Calculated properties

* strontium iron chromium oxide Sr5Fe2CrO10 (Fmm2, no. 42): PBE+U conventional cell volume (Z = 4) 1080 Å³
* CaCoN (P42/mmc): DFT-r2SCAN conventional cell volume (Z = 2) 89.34 Å³
* AlGaP2 (Pmn21): PBEsol+D3(BJ) volume of the conventional unit cell 169.1 Å³, number of formula units Z 2
* C12Cl8N4Se2 (C2/m, no. 12): HSE06+D3(BJ) conventional cell volume (Z = 2) 899.3 Å³, volume per atom 17.29 Å³
* sodium iridium sulfide NaIrS2 (R3m, no. 160): DFT (LDA) cell volume V (hexagonal axes, 12 atoms) 208.9 Å³
* Ru4GeSi (P4/mmm): HISS unit-cell volume (6 atoms) 87.75 Å³
* WHfSi2O8 (Imm2, no. 44): DFT-PBEsol volume of the unit cell 234.3 Å³, number of formula units Z 2
* HfMo3C2N2 (R-3m, no. 166): PET-OMat-S (machine-learned potential) conventional cell volume (hexagonal axes) 258.3 Å³, number of formula units Z 3, volume per atom 10.76 Å³
* La2FeVO6 (P4/mmm): DFT-PBEsol volume of the conventional unit cell 112.2 Å³, number of formula units Z 1, volume per atom 11.22 Å³
* Co-Ni-Zn-Ga compound CoNiZnGa (F-43m, no. 216): DFT-r2SCAN unit cell volume (Z = 4) 188.5 Å³, volume per atom 11.78 Å³
* Li-Pt-Ga compound Li2PtGa (F-43m, no. 216): rSCAN volume of the conventional unit cell 217.8 Å³, number of atoms in the cell 16, volume per atom 13.62 Å³
* LuAgOSe (R-3m, no. 166): r²SCAN+rVV10 cell volume V (hexagonal axes, 24 atoms) 424.1 Å³